With r2SCAN+rVV10, we obtain for NbRbOBr₂Cl₂ (C2, no. 5) an electron mass (at 9° from the normal to the ab plane) of 1.1 m_e, an electron mass (along b) of 5.9 m_e and an electron mass (at 9° from a) of 12 m_e.